Simulation summary

monoclinic Br11 Cl1 Cs4 Pb4 (Pm, No. 6); PBEsol; unit-cell volume 727.8 Å³; number of formula units Z 1; volume per atom 36.39 Å³
Mo4C3 (I4/mmm); MACE-MPA-0 (machine-learned potential); unit-cell volume 158.1 Å³; number of formula units Z 2
triclinic Ge1 O3 Tl2 (P1̄, No. 2); HSEsol; unit-cell volume 453.4 Å³; number of formula units Z 4
trigonal F2 H1 Li3 (P3̄m1, No. 164); MS0; unit-cell volume (6 atoms) 46.70 Å³; volume per atom 7.783 Å³
ZrNbO4 (P4/mmm); LDA; unit-cell volume (Z = 1) 61.83 Å³
SrMg2Ag4 (I4/mmm); PET-OMAD-S (machine-learned potential); unit-cell volume (14 atoms) 288.5 Å³; volume per atom 20.60 Å³
monoclinic C1 F2 O3 Pb2 (Cm, No. 8); r2SCAN+rVV10; unit-cell volume 229.3 Å³; number of formula units Z 2
trigonal B1 In3 N3 P1 (P3m1, No. 156); TM; unit-cell volume (Z = 1) 118.1 Å³
L12 SnNi₃ (Pm3̄m, No. 221); PET-OMat-S (machine-learned potential); unit-cell volume 51.61 Å³; number of formula units Z 1
orthorhombic copper gallium sulfide (Pmn2₁, No. 31); PET-MAD-S 1.6 (machine-learned potential); unit-cell volume 150.8 Å³; number of formula units Z 2
orthorhombic silver indium selenide (Amm2, No. 38); r2SCAN; unit-cell volume 906.3 Å³; number of formula units Z 8
rhombohedral Hg6 Mg2 S1 Se1 Te6 (R3m, No. 160); PBEsol; unit-cell volume (hexagonal axes) 1541 Å³; number of formula units Z 3